monoclinic Ge4Pt2Ta3Zr in Cm / DFT-r2SCAN / lattice constant a 10.58 Å / lattice constant b 3.697 Å / length of lattice vector c 9.730 Å / calculated density 12.96 g/cm³ / mean distance to the closest neighbouring atom 2.551 Å / conventional-cell β 117.7 deg
orthorhombic BrClF8Rb2 in Immm / DFT-HSE06 / theoretical E_gap 5.08 eV
Cs2SrZn2Se3S in Cm / evGW0@PBEsol / theoretical E_gap 3.17 eV
monoclinic GeIrNi7Si7 in Pm, Mn at the Ni position (site 3 of 7), doped with 7.14% manganese / r2SCAN+rVV10 / density of states within about 0.4 eV of the Fermi energy 0.295 states/eV per atom / spin polarization around the Fermi energy -9.66 % / total spin moment m_s of the cell 2.196 Bohr magnetons / largest atomic spin magnetic moment 2.218 Bohr magnetons
tetragonal Fr4NpO5 in I4 / r2SCAN+rVV10 shifted to the HSE06 gap / energy at which direct absorption first reaches 1 per micrometre 4.35 eV / theoretical absorption onset relative to the band gap 0.79 eV / energy at which direct absorption first reaches 10 per micrometre 4.89 eV / absorption coefficient at 589 nm from direct transitions 0.00 per μm / ideal solar cell efficiency for a 0.5 μm thick absorber with direct absorption only 0.0 %
Pd3Pt in Pmm2 / DFT-HSE06 / theoretical E_gap 0.00 eV
cubic AlCoMnPd in F-43m / DFT-r2SCAN / spectral reflectance R(λ) at 450 nm 43 % / spectral reflectance R(λ) at 550 nm 52 % / spectral reflectance R(λ) at 633 nm 51 % / spectral reflectance R(λ) at 650 nm 49 %
tetragonal AlKSe2 in I4/mcm, +2.4% equibiaxial strain in (001), other strain components zero / B3LYP / onset of the high-absorption region (α ≥ 10/μm) 5.063 eV / spectral reflectance at 589 nm 13.29 % / refractive index n (λ = 589 nm) 2.147 / extinction coefficient at 589 nm 0.000 / refractive index n (λ = 193 nm) 3.022 / extinction coefficient at 193 nm 1.663
orthorhombic CrMn2Te4 in Imma / r2SCAN+rVV10 / electric field gradient V_zz at Cr -0.91 ×10²¹ V/m² / Cr quadrupolar asymmetry parameter η_Q 0.36 / magnitude of C_Q(Cr) 3.30 MHz / position of the highest-frequency peak in the chromium NQR spectrum 1.69 MHz
orthorhombic CmP3O9 in C222_1 / DFT-r2SCAN / mean net Bader charge per curium atom 2.35 e / average Bader charge of P 3.89 e / average Bader charge of O -1.56 e
K2TiO3 in Cmcm, interstitial K / r2SCAN with HSE06 band edges (remark: further charges may be stable) / ZPL energy for hole capture by the 0 charge state 4.24 eV / Franck-Condon shift d_FC for capture of a hole by a center of charge 0 1.00 eV / average phonon energy ⟨ħω⟩ for hole trapping at a defect of charge 0 74 meV / lower bound on the Huang–Rhys factor S for hole capture in charge state 0 13.5 / classical NMP hole-capture barrier (initial charge state 0) 2.64 eV / emission peak energy for radiative hole capture in charge state 0 3.25 eV
monoclinic HfO4Sn in P2/c, temperature: 600, bands: hse06, doping: 19 / Boltzmann transport at a constant relaxation time (r2SCAN's bands fitted to HSE06's, with spin-orbit coupling) / S (n_e = 10¹⁹ cm⁻³, T = 600 K, constant τ) -305 uV/K / transport effective mass at an electron density of 10¹⁹ cm⁻³ and 600 K 0.53 m_0 / N_v*K* (n-type, 10¹⁹ cm⁻³, 600 K) 1.0 / n-type PF_max (600 K, τ = 10 fs) 10.7 μW/(cm K²) / maximum n-type power factor along the best axis at 600 K (τ = 10 fs) 16.3 μW/(cm K²) / ratio of the maximum n-type power factor along the best axis to the worst-axis power factor at the same carrier concentration and 600 K 11.7
monoclinic BiGaS6Y2 in P2_1/m / r2SCAN+rVV10 / magnitude of C_Q(Ga) 16.1 MHz / position of the highest-frequency peak in the gallium NQR spectrum 8.80 MHz
monoclinic C10H16AgF6N4P in C2/c / r2SCAN + SOC / magnitude of the valence-band spin splitting 0.00 meV / coefficient α of the SOC-induced valence-band spin splitting 0.00 eV Å / energy separation of the spin-split conduction bands 0.00 meV / linear spin-splitting coefficient of the conduction band 0.00 eV Å
tetragonal NiSi2Ti2 in P4/mbm / DFT-HSE06 / bulk modulus K 177 GPa
H interstitial defect at the TiSi2 (C54)(111) / Si(001) interface, impurity sheet density 1.12×10¹⁴ cm⁻² / DFT-r2SCAN (remark: an idealized interface; this method failed its lab check) / Schottky barrier height for electrons 0.34 eV / p-type Schottky barrier height 0.44 eV
β-Al1.5In0.25Ga0.25O3/β-Al0.5Ga1.5O3 on β-Ga2O3(010) / a dielectric-dependent hybrid + SOC (remark: this method failed a lab check: barrier for holes) / VBO (β-Al1.5In0.25Ga0.25O3 relative to β-Al0.5Ga1.5O3) -0.280 eV
tetragonal Ge2MgRh2Sr in P4mm / DFT-r2SCAN / atomic volume 20.6 Å³ per atom
single-layer PtTe2 on an AuIn2(111) electrode / r2SCAN+rVV10 with HSE06 band edges (remark: this method failed a lab check: a barrier's change between two contacts, against spectra) / n-type Schottky barrier height 0.673 eV / p-type Schottky barrier height -0.022 eV
Si0.49Mg0.43Ti0.08O1.084N0.324 glass / DFT-r2SCAN (remark: a learned potential made the glass) / formation energy -2.488 eV atom⁻¹
monoclinic O8Pb2Zr3 in C2/m / DFT-PBEsol / atomic volume 15.6 Å³ per atom
monoclinic ordered BeSnP0.5As1.5 in C2 / PET-OMAD-S (machine-learned potential) / lowest zone-center optical phonon frequency (negative if imaginary) 81.46 cm^-1
orthorhombic HgMg2S3 in Fdd2 / DFT-r2SCAN / atomic volume 23.7 Å³ per atom
LaHfNi10 in Pmmm / DFT-r2SCAN / electric field gradient V_zz at La 7.57 ×10²¹ V/m² / La quadrupolar asymmetry parameter η_Q 0.40 / magnitude of C_Q(La) 37.7 MHz / position of the highest-frequency peak in the lanthanum NQR spectrum 7.94 MHz / electric field gradient V_zz at Hf 24.6 ×10²¹ V/m² / Hf quadrupolar asymmetry parameter η_Q 0.17
triclinic O7Ti4 in P1 / r2SCAN+U / VB effective density of states at 300 K 1.1e+21 per cm³ / separation of the two highest valence bands in the VBM spin channel 0.01 eV / absolute energy difference between the majority- and minority-spin VBMs 0.02 eV
Si20Te80 glass / r2SCAN+rVV10 (remark: a learned potential made the glass; this method failed its lab check; its conductivities tend to be low) / Allen-Feldman thermal conductivity at 100 K 0.105 W/m-K / Allen-Feldman thermal conductivity at 150 K 0.109 W/m-K / Allen-Feldman thermal conductivity at 200 K 0.110 W/m-K / Allen-Feldman thermal conductivity at 250 K 0.111 W/m-K / Allen-Feldman thermal conductivity at 400 K 0.112 W/m-K / Allen-Feldman thermal conductivity at 500 K 0.113 W/m-K
orthorhombic Nb6SbSn in Amm2 / DFT-r2SCAN / elastic tensor component C44 90.4 GPa / elastic tensor component C55 16.0 GPa / elastic tensor component C66 47.5 GPa
cubic CeCoEuH6 in F-43m / DFT-r2SCAN / average volume of cerium atoms by Bader partitioning 20.2 Å³ / average volume of europium atoms by Bader partitioning 18.4 Å³ / average volume of cobalt atoms by Bader partitioning 10.9 Å³ / average volume of hydrogen atoms by Bader partitioning 7.6 Å³
cubic Ba2O6TeZn in Fm-3m / DFT-r2SCAN / F_vib(50 K) 55 meV/atom / F_vib(100 K) 53 meV/atom / F_vib(200 K) 41 meV/atom / F_vib(298 K) 21 meV/atom / F_vib(600 K) -80 meV/atom / F_vib(1000 K) -270 meV/atom
monoclinic Bi2TbTe6Tl3 in C2/m / r2SCAN+rVV10 shifted to the HSE06 gap (remark: 4f levels left out) / theoretical absorption onset relative to the band gap 0.39 eV / energy at which direct absorption first reaches 10 per micrometre 1.88 eV / absorption coefficient at 589 nm from direct transitions 28 per μm / ideal solar cell efficiency for a 0.5 μm thick absorber with direct absorption only 21.4 %
cubic AlCa3FeO12Si3 in Ia-3, ion: Cu, by: interstitial, directions: 1 / a search for hops corrected in HSE06 (with a learned potential, which alone relaxed some or all structures) / HSE06-calculated migration energy E_m of Cu_i along the easiest route 0.362 eV
ScMoN2 in R-3 / DFT-r2SCAN / magnetic moment 0.00 μB/atom